Simulation summary

Crystal & Space group & Case & Functional & Remark & Result \\
\hline
TaCo & Pm-3m & (001) plane strained biaxially by -3%, remaining dimensions unchanged & LDA & not the ground state & density of states within about 0.2 eV of the Fermi level 1.367 states/eV per atom; mean Fermi velocity 3.944 10⁵ m/s; largest spin moment on one atom 0.000 μB; energy relative to the unstrained cell 40.39 meV/atom; mean in-plane stress, positive in tension -17.25 GPa \\
ScCo6Ge4Si2 (10-11) surface & P6/mmm & 7.4-Å-thick slab & PBEsol & - & density of states within about 0.2 eV of the Fermi level 0.846 states/eV per atom \\
SrCa3Zn2 (110) surface & P4mm & 10.5-Å-thick slab & BLYP & doubtful & density of states within about 0.2 eV of the Fermi level 0.886 states/eV per atom \\
Hf3S2Se3Te & P3m1 & (0001) plane strained biaxially by -2.4%, remaining dimensions unchanged & HSE06+D3(BJ) & - & density of states within about 0.2 eV of the Fermi level 0.140 states/eV per atom; energy relative to the unstrained cell 12.82 meV/atom; mean in-plane stress, positive in tension -3.525 GPa \\
TaNi4 & I4/m & - & PBEsol & - & density of states within about 0.2 eV of the Fermi level 1.190 states/eV per atom; shear modulus (Hill average) 84.40 GPa; Young's modulus (Hill average) 226.7 GPa; elastic constant C11 332.2 GPa; elastic constant C12 180.7 GPa; elastic constant C13 207.8 GPa \\
Pt3Bi4Te2 (10-10) surface & P31m & 6.1-Å-thick slab & PBEsol & - & density of states within about 0.2 eV of the Fermi level 0.472 states/eV per atom \\
LaGdNi4Ga2 & P-6m2 & - & TM & - & density of states within about 0.2 eV of the Fermi level 0.647 states/eV per atom; spin polarisation near the Fermi level 1.88 %; largest spin moment on one atom 6.798 μB \\
FeRu3Al4 & P4/mmm & with the lattice vectors of FeNi3Al4 & LDA & - & density of states within about 0.2 eV of the Fermi level 0.754 states/eV per atom; spin polarisation near the Fermi level -9.48 %; largest spin moment on one atom 0.355 μB \\
TaSiP2 & Amm2 & - & PBEsol & - & density of states within about 0.2 eV of the Fermi level 0.426 states/eV per atom; mean Fermi velocity 4.164 10⁵ m/s; shear modulus (Hill average) 71.05 GPa; Young's modulus (Hill average) 183.5 GPa; Drude plasma energy (mean over directions) 4.034 eV; resistivity times mean free path, ρλ (mean over directions) 15.13 10⁻¹⁶ Ω m² \\
ScAgCuMg & F-43m & - & LDA (VWN) & - & density of states within about 0.2 eV of the Fermi level 0.697 states/eV per atom; mean Fermi velocity 5.002 10⁵ m/s \\
Ni3Si & Pm-3m & [110]–[001] shear strain: +4.5% & r2SCAN+rVV10 & - & density of states within about 0.2 eV of the Fermi level 0.539 states/eV per atom; mean Fermi velocity 1.608 10⁵ m/s; energy relative to the unstrained cell 10.10 meV/atom; shear stress 6.980 GPa \\
Mo2GaC & P-6m2 & - & r²SCAN & - & density of states within about 0.2 eV of the Fermi level 0.565 states/eV per atom; mean Fermi velocity 3.868 10⁵ m/s; Drude plasma energy (mean over directions) 4.545 eV; Drude plasma energy (in the basal plane) 5.083 eV; Drude plasma energy (along c) 3.207 eV; resistivity times mean free path, ρλ (mean over directions) 11.02 10⁻¹⁶ Ω m² \\
RhAs & Pnma & [001] axis strained by +1.6%, remaining dimensions unchanged & r²SCAN & - & density of states within about 0.2 eV of the Fermi level 0.450 states/eV per atom; uniaxial stress, positive in tension 3.559 GPa \\
ScHfSn (100) surface & P4/nmm & 12.5-Å-thick slab & HISS & - & density of states within about 0.2 eV of the Fermi level 0.642 states/eV per atom \\
Rb2UBr6 & Fm-3m & biaxially strained by +1.5% in the (001) plane & v2-sregTM & doubtful & density of states within about 0.2 eV of the Fermi level 1.025 states/eV per atom; spin polarisation near the Fermi level 100 % \\
YbZnPb & P6_3mc & - & GAM & doubtful & density of states within about 0.2 eV of the Fermi level 0.215 states/eV per atom \\